Simulation summary

Y2Ru3Ga in R-3m, 99Ru Mössbauer spectrum by r2SCAN => isomer shift against Ru metal (Ru) -0.05 mm/s, quadrupole coupling (Ru) -0.47 mm/s, field gradient Vzz (Ru) -6.11 ×10²¹ V/m², field gradient's asymmetry (Ru) 0.92
NbMnRuIr in No. 216, 99Ru Mössbauer spectrum by r2SCAN => isomer shift against Ru metal (Ru) -0.24 mm/s, quadrupole coupling (Ru) 0.00 mm/s
VRu2Rh5 in No. 42, 99Ru Mössbauer spectrum by r2SCAN => isomer shift against Ru metal (Ru) -0.03 mm/s, quadrupole coupling (Ru) -0.14 mm/s, field gradient Vzz (Ru) -1.85 ×10²¹ V/m², field gradient's asymmetry (Ru) 0.00